Q: What does TM give for ScAuZnAl in F-43m?
A: The density of states within about 0.2 eV of the Fermi level is 0.289 states/eV per atom and the mean Fermi velocity is 8.252 10⁵ m/s.

Task: estimate the r2SCAN+SOC result for tantalum niobium nitride (TaNb5N3) in Cm, #8.
Answer: density of states within about 0.2 eV of the Fermi level 0.367 states/eV per atom

Q: What does DFT-HSE06 give for NiPd3InSn intermetallic in P3m1, #156?
A: The density of states within about 0.2 eV of the Fermi level is 0.333 states/eV per atom.

Task: estimate the BLYP result for strontium magnesium tin silicide (SrMg2SnSi) in I4mm, #107 (remark: doubtful).
Answer: density of states within about 0.2 eV of the Fermi level 0.319 states/eV per atom

Q: What does MS-PBEl give for Zr3Co2Cu3 intermetallic in P-62m, #189 (-0.75% uniaxial strain along [0001])?
A: The density of states within about 0.2 eV of the Fermi level is 0.860 states/eV per atom.

Task: estimate the vdW-DF-cx result for Mn4Fe2AlGa intermetallic in Pmmm, #47 (remark: doubtful: the average over energy may be far from the value at the Fermi level itself, and can even change the other way).
Answer: density of states within about 0.2 eV of the Fermi level 0.801 states/eV per atom

Task: estimate the rev-vdW-DF2 result for a (0 1 0) slab of yttrium platinum silicide (Y2PtSi) in Amm2, #38 (7.9 Å film).
Answer: density of states within about 0.2 eV of the Fermi level 0.833 states/eV per atom

Task: estimate the DFT (LDA) result for tantalum telluride (TaTe2) in R-3m, #166.
Answer: density of states within about 0.2 eV of the Fermi level 0.662 states/eV per atom